With MACE-MPA-0 (machine-learned potential), we obtain for Si11C in P3m1, No. 156 a lowest optical phonon at the zone centre (negative if imaginary) of 68.21 cm⁻¹.